Calculated properties

1. orthorhombic MgHg2S3 (space group Immm): MACE-MPA-0 (machine-learned potential) unit cell volume 249.8 Å³, number of atoms in the cell 12
2. beta-plumbic oxide: rSCAN unit cell volume 85.23 Å³, number of atoms in the cell 6, volume per atom 14.21 Å³
3. tetragonal CaNiO2 (space group P4/mmm): PET-OMat-S (machine-learned potential) unit cell volume (Z = 1) 47.42 Å³
4. zinc-blende gallium monophosphide: PET-OMAD-S+D3(BJ) (machine-learned potential) unit cell volume 156.4 Å³, number of atoms in the cell 8
5. orthorhombic CaPd3Ge (space group Imma): HSE06 (remark: doubtful: it relaxed to a cell whose proportions differ from the given one's by over 8%) unit cell volume (20 atoms) 388.5 Å³, volume per atom 19.42 Å³
6. Zr2HfN3 (space group Immm): r2SCAN+D3(BJ) unit cell volume 141.4 Å³, number of formula units Z 2, volume per atom 11.79 Å³
7. monoclinic Cs4PI (space group C2/m): PET-OMat-S (machine-learned potential) unit cell volume (Z = 2) 708.0 Å³
8. rhombohedral CrAlF6 (space group R-3): PBEsol unit cell volume (hexagonal axes, Z = 3) 273.4 Å³, volume per atom 11.39 Å³
9. Ba3SrIn2Ta2O12 (space group I4mm): PBE unit cell volume 589.6 Å³, number of formula units Z 2, volume per atom 14.74 Å³
10. rhombohedral Ga3AlSb3As (space group R3m): PBEsol unit cell volume (hexagonal axes) 655.3 Å³, number of formula units Z 3, volume per atom 27.30 Å³
11. cubic V6RuCo (space group Pm-3): r2SCAN+rVV10 unit cell volume 102.1 Å³, number of atoms in the cell 8
12. cubic TiTaMo2 (space group Fm-3m): PBE unit cell volume 262.3 Å³, number of atoms in the cell 16, volume per atom 16.39 Å³
13. orthorhombic AgMg2GaS4 (space group Pmn2_1): PBEsol unit cell volume 348.2 Å³, number of formula units Z 2
14. La2MgAu4Sn (space group P-3m1): r²SCAN unit cell volume (8 atoms) 190.2 Å³, volume per atom 23.77 Å³
15. tetragonal AgCuMgSiTe4 (space group I-4): HSE06 unit cell volume (Z = 2) 473.8 Å³, volume per atom 29.61 Å³
16. orthorhombic Cd3BeSe4 (space group Cmmm): PET-OMat-S (machine-learned potential) unit cell volume 358.2 Å³, number of atoms in the cell 16
17. cubic Li2PdGe (space group F-43m): r²SCAN unit cell volume (16 atoms) 218.6 Å³
18. hexagonal lanthanum sulfofluoride (space group P-6m2): SevenNet-0 (machine-learned potential) unit cell volume (3 atoms) 60.81 Å³
19. monoclinic RbPb2PuBr8 (space group P2/m): r2SCAN+rVV10 unit cell volume (12 atoms) 448.4 Å³, volume per atom 37.37 Å³
20. double perovskite Ca2CoWO6: r2SCAN+U unit cell volume (Z = 2) 233.0 Å³
21. trigonal BaAlSiH (space group P3m1): PBE unit cell volume 84.64 Å³, number of atoms in the cell 4, volume per atom 21.16 Å³
22. monoclinic Na3OsO4(OH)2 (space group P2_1/m): r²SCAN unit cell volume (24 atoms) 274.8 Å³, volume per atom 11.45 Å³
23. cubic ThOs (space group Pm-3m): r2SCAN+rVV10 unit cell volume 44.72 Å³, number of atoms in the cell 2
24. NaBaAgTiS4 (space group I-4): PBEsol unit cell volume (Z = 2) 382.0 Å³, volume per atom 23.88 Å³
25. tetragonal Na5Co2S5 (space group I4mm): r²SCAN unit cell volume (24 atoms) 495.8 Å³
26. HfZrBeGe3Se (space group P4/nmm): r²SCAN unit cell volume 239.0 Å³, number of atoms in the cell 14
27. rhombohedral In3BP3As (space group R3m): GFN1-xTB (tight binding) unit cell volume (hexagonal axes) 557.6 Å³, number of formula units Z 3
28. monoclinic TlYCrBr6 (space group C2): r2SCAN+U+rVV10 unit cell volume (Z = 2) 604.6 Å³
29. GaSe (space group P-6m2): PBE+D3(BJ) unit cell volume (8 atoms) 196.3 Å³
30. rhombohedral Mn2Fe4CdSn (space group R-3m): MACE-MPA-0 (machine-learned potential) unit cell volume (hexagonal axes, Z = 3) 333.1 Å³
31. orthorhombic La2PtO4 (space group Cmce): r²SCAN unit cell volume 427.3 Å³, number of formula units Z 4
32. rhombohedral TlTaF6 (space group R-3): r²SCAN unit cell volume (hexagonal axes) 467.3 Å³, number of atoms in the cell 24